DFT results

Li₆I₅Br (space group C2/m, No. 12) was studied in r2SCAN+rVV10, where its valence-band hole effective mass at an angle of 18° to the reciprocal axis a* equals 0.69 m₀, its hole effective mass along [010] equals 1.7 m₀ and its hole eff. mass (18° from c) equals 1.8 m₀.
Within r2SCAN+U+rVV10, RbBiCrCl₆ (space group C2, No. 5) is found to have a hole mass m_h at 18 degrees from [101̄] of 5.1 m₀ and a hole mass m_h at 18 degrees from [101] of 36 m₀.
CsYS4 (space group P4/nbm) was studied in r2SCAN+rVV10, where its hole effective mass in the ab plane equals 0.34 m₀.
ZnScInS₃ (space group Cmcm, No. 63) was studied in r²SCAN, where its c-axis hole mass m_h,c equals 0.40 m₀, its hole effective mass along [010] equals 0.72 m₀ and its effective hole mass parallel to a equals 1.3 m₀.
Within r2SCAN+rVV10, Tl3HoI6 (space group C2) is found to have a hole effective mass along [010] of 0.48 m₀, a valence-band hole effective mass at an angle of 2° to the reciprocal axis a* of 0.59 m₀ and a hole eff. mass (2° from c) of 1.4 m₀.
Within r²SCAN, CsCaRhF₆ (space group Imma, No. 74) is found to have an effective hole mass parallel to a of 1.6 m₀.
Within r²SCAN, RbNpV2O8 (space group C2/m) is found to have a hole effective mass along [010] of 20 m₀.
RbKSnS₃ (space group P1̄, No. 2) was studied in r2SCAN+rVV10, where its hole band mass in a direction inclined at 3° to [100] equals 1.2 m₀ and its valence-band hole effective mass at an angle of 3° to the reciprocal axis c* equals 7.5 m₀.
Tl₃Ni₂F₇ (space group Cmmm, No. 65) was studied in r2SCAN+U+rVV10, where its effective hole mass parallel to a equals 0.72 m₀, its c-axis hole mass m_h,c equals 0.80 m₀ and its hole effective mass along [010] equals 44 m₀.
Within r2SCAN+U, NiSbO₄ (space group Imma, No. 74) is found to have a c-axis hole mass m_h,c of 1.1 m₀, a hole effective mass along [010] of 2.8 m₀ and an effective hole mass parallel to a of 3.2 m₀.
Within r2SCAN+rVV10, Tl3AsSe3 (space group R3m) is found to have a hole effective mass in the ab plane of 1.2 m₀ and a c-axis hole mass m_h,c of 0.32 m₀.
Sr₂Ti₆O₁₁N₂ (space group Cm, No. 8) was studied in r²SCAN, where its hole effective mass along [010] equals 3.3 m₀.
Rb₂NaAmCl₆ (space group C2/m, No. 12) was studied in r2SCAN+rVV10, where its hole effective mass along [010] equals 5.6 m₀ and its valence-band hole effective mass at an angle of 17° to the reciprocal axis c* equals 25 m₀.
Zr₃Ni₄Bi₄ (space group I4̄2m, No. 121) was studied in r²SCAN, where its hole effective mass in the ab plane equals 0.47 m₀ and its c-axis hole mass m_h,c equals 42 m₀.
Rb2LiIrCl6 (space group P-3m1) was studied in r2SCAN+rVV10, where its hole effective mass in the ab plane equals 3.7 m₀ and its c-axis hole mass m_h,c equals 2.4 m₀.
AgH₃F₆ (space group P1̄, No. 2) was studied in r2SCAN+rVV10, where its hole mass m_h at 5 degrees from [11̄0] equals 2.4 m₀ and its hole mass m_h at 3 degrees from [110] equals 4.1 m₀.
Within r²SCAN, CeAg₈Se₆ (space group R3̄, No. 148) is found to have a hole effective mass in the ab plane of 1.8 m₀ and a c-axis hole mass m_h,c of 2.4 m₀.
Within r2SCAN+U+rVV10, Tl₂LaMnBr₈ (space group P1̄, No. 2) is found to have a hole mass m_h at 14 degrees from [011] of 1.1 m₀, a hole mass m_h at 8 degrees from [011̄] of 1.2 m₀ and a hole band mass in a direction inclined at 8° to [100] of 6.3 m₀.
Mg3MnN3 (space group Cmcm) was studied in r²SCAN, where its c-axis hole mass m_h,c equals 0.27 m₀ and its effective hole mass parallel to a equals 10 m₀.
Ag₂Mn₃(P₂O₇)₂ (space group P1̄, No. 2) was studied in r2SCAN+U, where its hole mass m_h at 10 degrees from [111] equals 35 m₀.
Within r²SCAN, NaSr₃BiO₆ (space group R3̄c, No. 167) is found to have a hole effective mass in the ab plane of 3.6 m₀ and a c-axis hole mass m_h,c of 2.9 m₀.
Within r²SCAN, Sr₈PtSi₂O₁₄ (space group C2, No. 5) is found to have a hole effective mass along [010] of 1.8 m₀.
Within r2SCAN+U, Mn₃(SeO₃)₃·H₂O (space group P1̄, No. 2) is found to have a hole mass m_h at 6 degrees from [11̄1̄] of 1.0 m₀ and a hole mass m_h at 15 degrees from [111̄] of 5.0 m₀.
ScHBr₂ (space group R3m, No. 160) was studied in r2SCAN+rVV10, where its hole effective mass in the ab plane equals 1.5 m₀ and its c-axis hole mass m_h,c equals 0.70 m₀.